Simulation summary

According to r²SCAN, NaAu (Pm3̄m, cubic) has an Ep,mid/Ep,max of the three principal plasma energies of 1.